Calculated properties

Sc<sub>6</sub>GaTe<sub>5</sub> [C2/m] by r²SCAN+rVV10 → rigidity modulus 39.9 GPa, tensile modulus 99.9 GPa, Poisson's ratio σ 0.25, density ρ 5.49 g cm⁻³, bulk modulus B 66.9 GPa, A<sub>U</sub> 0.69
Ba3Mg2Cu2P4 [P-3m1], at 300 K by r²SCAN → phonon thermal conductivity along the a axis 2.8 W/m·K, lattice thermal conductivity along the b axis 2.8 W/m·K, lattice thermal conductivity κ<sub>l</sub> in the c direction 2.2 W/m·K
Ag2CuSiS4 [I-4] by r²SCAN → centroid of the occupied S 3p PDOS (E<sub>F</sub> = 0) -3.42 eV
Rb<sub>3</sub>TlO<sub>3</sub> [P2<sub>1</sub>/c] by r²SCAN shifted to the HSE06 gap → principal refractive index at 589 nm (axis inclined 42° to c) 1.86, n (λ = 589 nm, E at 45° to a) 1.94, refractive index n along [010] at λ = 589 nm 1.95
BaNiGe<sub>2</sub> [R-3m] by r²SCAN → elastic stiffness constant C<sub>11</sub> 134 GPa, elastic stiffness constant C<sub>12</sub> 53.0 GPa, elastic stiffness constant C<sub>13</sub> 42.9 GPa, elastic stiffness constant C<sub>33</sub> 109 GPa, elastic stiffness constant C<sub>44</sub> 46.4 GPa, elastic stiffness constant C<sub>14</sub> 24.6 GPa
titanium(II) sulfide [P-6m2], I replacing S (IS), 1-in-27 replacement by PBEsol → density of states N(E) averaged over approximately E<sub>F</sub> ± 0.4 eV 0.340 states/eV per atom
orthorhombic Ti<sub>9</sub>Se<sub>2</sub> (100) on rhombohedral KDyS<sub>2</sub> (0001) by r²SCAN+rVV10 with HSE06 band edges (remark: this method failed a lab check: a barrier's change between two metals on one substrate; 4f levels left out) → n-type SBH 0.04 eV, p-type SBH 3.12 eV
VReSe<sub>4</sub> [Cm], under 4 GPa pressure by r²SCAN+D3(BJ) → cell length a 12.42 Å, unit-cell parameter b 3.214 Å, lattice constant c 5.766 Å, density ρ 8.179 g cm⁻³, ⟨d<sub>NN</sub>⟩ 2.464 Å, minimum first-shell coordination distance d<sub>min</sub> of Se 2.423 Å